Calculated properties

1. 1T-NbTe2 [P-3m1]: vdW-DF-C09 volume of the conventional unit cell (Z = 1) 78.98 Å³